Simulation summary

At the DFT (r2SCAN) level, orthorhombic BaMgAg (Pnma, No. 62) shows a first-neighbor distance r(Mg–Ag) of 2.91 Å and a first-neighbor distance r(Ba–Ag) of 3.42 Å.
According to hybrid DFT (HSE06), orthorhombic TiRh5 (Cmmm, No. 65) (at 5 GPa) has a lowest optical phonon frequency at Γ (imaginary shown as negative) of 139.9 cm⁻¹.
According to DFT (r2SCAN), the (100) surface of Ca4Pt3Au (P4/mmm) (ending in Ca2Pt2 over Ca2PtAu) has a vacuum work function of 2.9 eV.
At the DFT (r2SCAN) level, YIrAs (P-62m) (remark: metallic, and in good metals electrons carry most of the heat) shows a Pugh ratio (K/G) of 2.38, a speed of longitudinal sound waves of 4.71 km/s, a transverse sound velocity of 2.44 km/s, an average sound speed v_avg of 2.74 km/s, a Debye temperature of 309 K and a minimum lattice thermal conductivity of 0.77 W m⁻¹ K⁻¹.